DFT results

r2SCAN, with faces that a learned potential relaxed and DFT didn't run on orthorhombic CsCa3Nb4O13 in Pmc2_1, #26 finished: 5 nm particle formation energy from slabs optimized with a machine learning potential rather than DFT = -2.978 eV/atom
r2SCAN, with faces that a learned potential relaxed and DFT didn't run on Zr7N9 in P-31m, face: (0 0 1) finished: 5 nm particle formation energy from slabs optimized with a machine learning potential rather than DFT = -1.549 eV/atom